Computed values

1. AgF2Li (space group R-3m), -2% uniaxial strain along [1-100]: DFT-PBE ε(0) 9
2. ClLaO2Pb (space group Cmcm): DFT-r2SCAN ε(0) 20
3. CuS7Sm3Sn (space group P63): DFT-r2SCAN ε(0) 15
4. hexagonal perovskite Cl3CsMg, -3.6% biaxial strain in the (0001) plane: DFT-PBE ε(0) 8
5. corundum-type In2O3 (space group R-3c), +2% biaxial strain in the (0001) plane: DFT-PBE (remark: doubtful) ε(0) 15
6. Al2BeS4 (space group I-4): DFT-HSE06 ε(0) 7
7. vacancy-ordered double perovskite Rb2SnCl6 (space group Fm-3m), +1.5% uniaxial strain along [110]: DFT-r2SCAN ε(0) 7
8. CaGe2MgO6 (space group R-3): DFT-PBEsol ε(0) 9